DFT results

At the DFT (PBE) level, Ni$_2$PtIrSi$_4$ in #6 shows a volume of the unit cell (Z = 1) of 109.3 Å³ and a volume per atom of 13.66 Å³. According to r2SCAN meta-GGA, AgTlO$_2$ in #166 has a volume of the unit cell (hexagonal axes, Z = 3) of 195.2 Å³. According to DFT-LDA, Mg2Zn2Al in P4/mbm has a volume of the unit cell (Z = 2) of 176.9 Å³. According to r2SCAN meta-GGA, Pd3Tl2S2 in R-3m has a volume of the unit cell (hexagonal axes) of 424.4 Å³, a number of formula units Z of 3 and a volume per atom of 20.21 Å³.